First-principles data

silver iron oxide (space group I-42d, no. 122) | r²SCAN+U | magnetic moment per formula unit 0.00 μB
wurtzite cadmium(II) selenide | r²SCAN+rVV10 | magnetic moment per formula unit 0.00 μB
CrZn4Ir4 (space group Cm, no. 8) | MGGAC (remark: another spin order may be lower) | magnetic moment per formula unit 2.08 μB
Ba3Ta2O7 (space group I4/mmm, no. 139) | r²SCAN+rVV10 | magnetic moment per formula unit 0.00 μB